When Al4SnO7 [Pmn21] is calculated with r2SCAN meta-GGA, the K/G is 1.43, the longitudinal sound velocity vL is 5.46 km/s, the transverse acoustic velocity is 3.29 km/s, the vm is 3.64 km/s, the Debye temp. is 454 K and the κL,min is 1.2 W m-1 K-1.
When LiAlSe₂ (lithium aluminum selenide) [Pna2₁, No. 33] (T/K = 600) is calculated with r2SCAN meta-GGA, the median mean free path Λ of thermal energy carriers is 73 nm, the κ-weighted median phonon speed is 2.2 km/s and the median heat-carrier lifetime is 29 ps.